Calculated properties

compound & space group & system & functional & remark & result \\
\hline
monoclinic Fe$_3$MnLi$_4$O$_8$ & C2/m & - & r2SCAN+U & - & largest on-site spin moment (sphere-integrated) 3.98 Bohr magnetons \\
monoclinic Sn$_2$La$_6$AsSe$_3$ & C2/m & - & r2SCAN+rVV10 & - & per-atom electron population of the occupied Se(4p) states 4.5; occupied Se 4p band centre relative to E$_F$ -3.97 eV \\
monoclinic FeHf$_2$Sb & P2$_1$/m & 121Sb Mössbauer parameters & r2SCAN & - & Sb isomer shift relative to InSb 2.19 mm/s; Sb quadrupole coupling constant -1.47 mm/s; principal EFG component V$_{zz}$ at the Sb site 3.35 ×10²¹ V/m²; electric field gradient asymmetry η at the antimony nucleus 0.88 \\
La3Pd7Si4 & C2/m & - & r2SCAN & - & lightness (L*) 76; CIE 1976 a* coordinate -2; b* 1; chroma C* 2 \\
tetragonal erbium disilicide & - & - & HSE06 & doubtful: it relaxed to a cell whose proportions differ from the given one's by over 8% & net spin moment 0.73 μ_B/atom \\
LiNbO3-type MgTiO3 & R3c & F on O's site, in the growth that favours it most & r2SCAN with HSE06 band edges & further charges may be stable & formation energy (charge +1, Fermi level at VBM) -3.47 eV; formation energy (charge 0, Fermi level at VBM) 0.65 eV \\
monoclinic CrMnF$_4$ & P2$_1$/c & - & r2SCAN+U & - & energy above the ground-state hull 15 meV per atom; density 3.88 g/cc \\
monoclinic Al$_2$ZnI$_8$ & C2/m & - & r2SCAN+rVV10 & - & energy above the ground-state hull 27 meV per atom; cohesive energy 2.58 eV atom⁻¹; density 4.44 g/cc; spin-orbit-corrected formation energy per atom -0.675 eV atom⁻¹ \\